{"compound": "B1 lanthanum monoselenide", "method": "derived from ABINIT (r2SCAN) and from the RPA on formation and cohesion (on r2SCAN's orbitals)", "formation energy difference (RPA − DFT) [eV per atom]": 0.13}